DFT results

Compound; Space group; Functional; −Re(ε)/Im(ε) at a wavelength of 633 nm; Solar absorptance of an opaque sample [%]; Luminous transmittance of a 10 nm thick film [%]; Width of the hyperbolic frequency range [eV]; Average imaginary part of the interband relative permittivity (800–2500 nm)
As2Te; P-3m1, No. 164; r2SCAN+rVV10; 0.11; 31; 7; 0.00; 54